Within r2SCAN+rVV10, LaYAg2Sb4 [P4mm] is found to have an interband ε2 (0.5 eV) of 27, an interband ε2 (0.75 eV) of 17, an interband ε2 (1 eV) of 13, an interband ε2 (1.25 eV) of 12, an interband ε2 (1.5 eV) of 16 and an interband ε2 (2 eV) of 14.

Ca2Cu4Zn3Ga [P-4m2] was studied in DFT-r2SCAN, where its interband ε2 (0.5 eV) equals 108, its interband ε2 (0.75 eV) equals 73, its interband ε2 (1 eV) equals 41, its interband ε2 (1.25 eV) equals 29, its interband ε2 (1.5 eV) equals 21 and its interband ε2 (2 eV) equals 8.9.